We ran PET-MAD-S 1.6 (machine-learned potential) on CdSn2Se2Te (space group #156) (+3% biaxial strain in the (0001) plane) (remark: without LO-TO splitting) and found that its top zone-centre optical mode is 140 cm-1. When SrPt2In3 (space group Cmcm) is calculated with DFT (r2SCAN), the real relative permittivity (n² − k²) at 633 nm is 0.06 and the imaginary part of the relative permittivity at 633 nm is 20. When Sr2HgO3 (space group #166) is calculated with DFT (PBEsol), the heat of formation is -2.10 eV/atom. We ran DFT (PBEsol) on Zr3Al (space group #223) and found that its heat of formation is -0.26 eV/atom. We ran DFT (r2SCAN) on Fe3Al4 (space group C2/m) and found that its 11 component of the elastic stiffness tensor in Voigt notation is 233 GPa, its 12 component of the elastic stiffness tensor in Voigt notation is 85.5 GPa, its 13 component of the elastic stiffness tensor in Voigt notation is 87.4 GPa, its 22 component of the elastic stiffness tensor in Voigt notation is 227 GPa, its 23 component of the elastic stiffness tensor in Voigt notation is 81.9 GPa and its 33 component of the elastic stiffness tensor in Voigt notation is 219 GPa. We ran DFT (PBEsol) on Sc2GaAlN4 (space group I-4) and found that its static relative permittivity is 11.7. We ran r2SCAN+rVV10 on C15H14O3 (space group #7) and found that its V/N is 8.8 Å3/atom. We ran DFT (r2SCAN) on AgMgPO4 (space group #82) and found that its 16 component of the elastic stiffness tensor in Voigt notation is 0.8 GPa. When Pd14PtSe (space group #38) is calculated with DFT (r2SCAN), the Vzz at the Se nucleus is 7.37 ×10²¹ V/m² and the ηQ(Se) is 0.09. We ran r2SCAN+U on CrVMoO7 (space group #2) (at 600 K) and found that its third-order force as a percentage of the second-order force for classical thermal displacements is 20. When CoNiCu10 (space group #12) is calculated with DFT-LDA, the net spin moment is 0.10 Bohr magnetons per atom. We ran r2SCAN+U+rVV10 on CrNbO5 (space group P4/n) and found that its density ρ is 4.20 g/cc, its decomposition energy ΔEd (compound minus competing phases) is 104 meV/atom and its density of states at the Fermi energy is 0.30 per eV per atom. When BaCuNpSe3 (space group #11) is calculated with r2SCAN+rVV10, the NN Cu–Se separation is 2.46 Å, the NN Np–Se separation is 2.88 Å and the NN Ba–Se separation is 3.24 Å. When HfPt9Al2 (space group #123) is calculated with DFT (r2SCAN), the heat of formation is -0.88 eV/atom. We ran DFT (r2SCAN) on TbSnGe (space group #63) and found that its DOS at EF with SOC is 0.40 per eV per atom. When Zn2SeS (space group #156) is calculated with DFT (r2SCAN), the heat capacity per unit mass at 300 K is 0.386 J/(g K).